We ran r²SCAN on tetragonal Mg₃ZrPt₄ (P4/mmm) and found that its Fermi-level density of states g(E_F) in the presence of SOC is 0.34 per eV per atom and its atomisation energy per atom including spin-orbit effects is 4.82 eV atom⁻¹.